First-principles data

| compound | space group | functional | volume of the unit cell (20 atoms) [Å³] |
|---|---|---|---|
| Mo2NiO7 | P63/mmc | r2SCAN+U | 407.4 |